{"compound": "ordered BiOI₀.₂₅Cl₀.₇₅", "space_group": "P4mm, #99", "method": "r2SCAN+rVV10", "bismuth 6s occupation number per atom": 1.8, "VBM-referenced center of mass of the occupied Bi 6s partial DOS [eV]": -9.16, "bismuth 6p occupation number per atom": 1.4, "VBM-referenced center of mass of the occupied Bi 6p partial DOS [eV]": -4.22, "oxygen 2p occupation number per atom": 5.0, "VBM-referenced center of mass of the occupied O 2p partial DOS [eV]": -3.51}
{"compound": "LaPtCu", "space_group": "P6₃/mmc, #194", "method": "r²SCAN", "copper 3d occupation number per atom": 9.7, "centre of gravity of the occupied Cu 3d states with respect to the Fermi energy [eV]": -2.98}
{"compound": "Cs2KCrBr6", "space_group": "Fm-3m", "method": "r2SCAN+U+rVV10", "bromine 4p occupation number per atom": 5.6, "VBM-referenced center of mass of the occupied Br 4p partial DOS [eV]": -1.31}
{"compound": "CrPd₁₂Sn₃", "space_group": "P4/mmm, #123", "method": "r²SCAN", "chromium 3d occupation number per atom": 4.8, "centre of gravity of the occupied Cr 3d states with respect to the Fermi energy [eV]": -1.83, "palladium 4d occupation number per atom": 9.4, "centre of gravity of the occupied Pd 4d states with respect to the Fermi energy [eV]": -2.79, "tin 5s occupation number per atom": 1.4, "centre of gravity of the occupied Sn 5s states with respect to the Fermi energy [eV]": -7.70}
{"compound": "Y₄AsPSe₂", "space_group": "P2/m, #10", "method": "r²SCAN", "yttrium 4d occupation number per atom": 2.0, "arsenic 4s occupation number per atom": 1.5, "centre of gravity of the occupied As 4s states with respect to the Fermi energy [eV]": -11.51, "arsenic 4p occupation number per atom": 3.9, "centre of gravity of the occupied As 4p states with respect to the Fermi energy [eV]": -3.33, "phosphorus 3p occupation number per atom": 4.0}
{"compound": "Zr₃Pd₄", "space_group": "R3̄, #148", "method": "r²SCAN", "zirconium 4d occupation number per atom": 2.9, "centre of gravity of the occupied Zr 4d states with respect to the Fermi energy [eV]": -2.61, "palladium 4d occupation number per atom": 9.2, "centre of gravity of the occupied Pd 4d states with respect to the Fermi energy [eV]": -3.84}
{"compound": "Ag₁₄GaSn", "space_group": "Amm2, #38", "method": "r²SCAN", "silver 4d occupation number per atom": 9.9, "centre of gravity of the occupied Ag 4d states with respect to the Fermi energy [eV]": -4.85, "gallium 4s occupation number per atom": 1.5, "centre of gravity of the occupied Ga 4s states with respect to the Fermi energy [eV]": -6.12, "gallium 4p occupation number per atom": 2.5, "centre of gravity of the occupied Ga 4p states with respect to the Fermi energy [eV]": -3.49}
{"compound": "CaRhSi₃", "space_group": "I4mm, #107", "method": "r²SCAN", "rhodium 4d occupation number per atom": 8.5, "centre of gravity of the occupied Rh 4d states with respect to the Fermi energy [eV]": -3.40, "silicon 3p occupation number per atom": 2.9, "centre of gravity of the occupied Si 3p states with respect to the Fermi energy [eV]": -3.81}